Simulation summary

* tetragonal Ga3Zn4AgSr2 [P-4m2]: r²SCAN energy above hull 32 meV/atom, cohesive energy 2.44 eV/atom, states at Fermi level 0.44 per eV per atom, unenhanced Sommerfeld coefficient 10.3 mJ/(mol K²), density 6.10 g/cm³
* TaW [P4/nmm]: r²SCAN lowest optical phonon at the zone centre (negative if imaginary) 120.1 cm⁻¹, mean linear thermal expansion coefficient at 300 K 5.200 10⁻⁶/K, mean Grüneisen parameter at 300 K 1.657, heat capacity at constant pressure at 300 K 48.96 J/(mol K), entropy at 298.15 K 69.72 J/(mol K)
* hexagonal Ga3CoY3Si2 [P-62m]: r²SCAN energy above hull 110 meV/atom, cohesive energy 4.57 eV/atom, states at Fermi level 0.23 per eV per atom, unenhanced Sommerfeld coefficient 4.86 mJ/(mol K²), density 5.86 g/cm³
* tetragonal ZnSr3Ba4 [P4/mmm]: r²SCAN energy above hull 7 meV/atom, cohesive energy 1.93 eV/atom, states at Fermi level 0.71 per eV per atom, unenhanced Sommerfeld coefficient 13.44 mJ/(mol K²), density 3.35 g/cm³
* trigonal VIn2Te4 [P-3m1]: r2SCAN+rVV10, harmonic ratio of the lowest phonon gap's upper edge to its lower (1 if there is no gap) by r2SCAN 1.1, zero-point energy by r2SCAN 22.2 meV per atom, vibrational entropy at 298 K by r2SCAN 301.0 J/(mol K)
* amorphous Si63Ca14Zn12Zr11 oxide: r2SCAN+rVV10 (remark: a learned potential made the glass) vibrational entropy at 300 K 2.00 k_B per atom, zero-point energy 90.8 meV/atom
* orthorhombic TiHf2N3 [Immm]: PBEsol+DMFT electronic heat capacity coefficient γ 6.246 mJ/(mol K²)
* MgHf4Rh5 [P4/mmm]: r²SCAN energy above hull 47 meV/atom, cohesive energy 6.32 eV/atom, states at Fermi level 0.60 per eV per atom, unenhanced Sommerfeld coefficient 14.1 mJ/(mol K²), density 12.35 g/cm³, formation energy with spin-orbit coupling -0.889 eV/atom